First-principles data

formula & symmetry & case & functional & static relative permittivity supplied to AMSET & effective polar-optical-phonon (POP) energy [meV] \\
\hline
Cd2ZnS3 & #44 & - & phonons at Γ and the response to a field (r²SCAN+rVV10) & 8.9 & 38 \\
antimony telluride (Sb2Te3) & #62 & temperature: 600, carriers: electrons, doping: 19 & phonons at Γ and the response to a field (r²SCAN+rVV10) & 64.1 & 14 \\